First-principles data

LDA predicts that InBBi2 (R3m) has a unit cell volume (hexagonal axes) of 310.6 Å³ and a number of atoms in the cell of 12.